crystal, space group, method, remark, result
RaAg2GeS4, I222, r2SCAN+rVV10, -, unit-cell volume 387.7 Å³; number of formula units Z 2
BaHfV2O8, P-3m1, BEEF-vdW, -, volume of the unit cell 206.6 Å³; number of formula units Z 1
Al3NPAs, Imm2, DFT (PBEsol), -, volume of the unit cell (Z = 2) 204.6 Å³
ScMoB3, Cmcm, r2SCAN meta-GGA, -, cell volume (20 atoms) 198.8 Å³
La2TiFeO6, Fm-3m, PET-OMat-S (machine-learned potential), -, unit cell volume (40 atoms) 481.0 Å³
GeBi2S2Te2, Pmm2, r2SCAN+SOC, -, cell volume 440.0 Å³; number of formula units Z 2
NaPtUS3, Cmcm, r2SCAN meta-GGA, -, unit cell volume 521.3 Å³; number of atoms in the cell 24; volume per atom 21.72 Å³
Li2Na3Ag3Se4, Cm, DFT (PBE), -, volume of the unit cell 580.6 Å³; number of formula units Z 2; volume per atom 24.19 Å³
HfNbZn6, P4/mmm, optB88-vdW, -, unit-cell volume 123.0 Å³; number of formula units Z 1
EuHgPb, P63mc, r2SCAN meta-GGA, -, cell volume V (Z = 2) 175.1 Å³
LiCN, Pmmn, r2SCAN meta-GGA, -, cell volume V 71.34 Å³; number of atoms in the cell 6
MgAlSbTe, Cm, SCAN+rVV10, -, conventional cell volume 249.5 Å³; number of atoms in the cell 8; volume per atom 31.18 Å³
MoIr4Al3, P4/mmm, r2SCAN meta-GGA, -, unit cell volume (8 atoms) 112.4 Å³
LiAg7Cr8Hf8S32, Fmm2, r2SCAN meta-GGA, -, unit-cell volume 4547 Å³; number of formula units Z 4; volume per atom 20.30 Å³
CaMg, Pm-3m, r2SCAN meta-GGA, -, cell volume (Z = 1) 62.67 Å³
Pb5Cu2Se6, R-3m, HSEsol, -, "unit cell volume (hexagonal axes, Z = 3) 987.1 Å³"
Ba2LiScO4, P4/mmm, DFT (PBEsol), -, cell volume V (Z = 1) 135.1 Å³; volume per atom 16.88 Å³
Mo2O3S3, Cmm2, PET-OMat-S+D3(BJ) (machine-learned potential), doubtful: it relaxed to a cell whose proportions differ from the given one's by over 8%, volume of the unit cell (Z = 2) 367.1 Å³
TaCo2Ni, I-4m2, DFT (PBEsol), -, volume of the conventional unit cell (Z = 2) 94.52 Å³
PSe2F, Amm2, DFT (PBE), -, conventional cell volume 451.3 Å³; number of atoms in the cell 16
cubic SrF2, Fm-3m, revPBE, -, cell volume V (12 atoms) 209.4 Å³
Ru2GaAl, P4/mmm, revTPSS, -, volume of the unit cell 53.17 Å³; number of atoms in the cell 4
cubic Laves phase SrRh2, -, DFT-LDA, -, cell volume V (Z = 8) 430.4 Å³; volume per atom 17.93 Å³
GaAl2SbP2, Cm, r2SCAN meta-GGA, -, unit cell volume 276.6 Å³; number of atoms in the cell 12
elpasolite Cs2NaLaCl6, Fm-3m, optB88-vdW, -, unit cell volume 1314 Å³; number of formula units Z 4; volume per atom 32.86 Å³
InAl2P3, Cmc21, DFT (PBE), -, unit-cell volume 539.8 Å³; number of atoms in the cell 24
PaN2, C2/m, r2SCAN meta-GGA, -, cell volume 481.3 Å³; number of atoms in the cell 36; volume per atom 13.37 Å³
Al5N2P2Sb, R3m, r2SCAN meta-GGA, -, cell volume V (hexagonal axes) 520.4 Å³; number of formula units Z 3; volume per atom 17.35 Å³
TiVO4, P21, r2SCAN+U, -, volume of the conventional unit cell (12 atoms) 121.8 Å³; volume per atom 10.15 Å³
Sc3CoC4, Immm, r2SCAN+rVV10, -, unit-cell volume (16 atoms) 175.7 Å³; volume per atom 10.98 Å³
U3O8, P-31m, DFT (PBEsol), -, conventional cell volume (11 atoms) 146.6 Å³; volume per atom 13.32 Å³
Ba5In4Te4S7, Imm2, BEEF-vdW, -, volume of the unit cell (Z = 2) 1337 Å³; volume per atom 33.42 Å³